DFT results

| crystal | space group | functional | electronic specific heat coefficient C_el/T [mJ/(mol K²)] |
|---|---|---|---|
| Sc3Ru2Fe | Cmmm | PBEsol+DMFT | 48.462 |